Calculated properties

[r2SCAN+rVV10] C22H16N2O14 (P-1): conduction-band effective mass = 39.00 mₑ
[GGA-PBEsol] Ga₃Al₅PAs₇ (Pm), [001] axis strained by +1.6%, remaining dimensions unchanged: conduction-band effective mass = 0.11 mₑ
[r2SCAN+rVV10] CaCe₂I₆ (C2/m): conduction-band effective mass = 35.00 mₑ
[r²SCAN] Cs₃SrCu₂(SCN)₇ (I-42m): conduction-band effective mass = 3.10 mₑ